{"formula": "FeU3(PO4)6", "sg": "R3", "xc": "r2SCAN+U", "theoretical band gap [eV]": 2.64}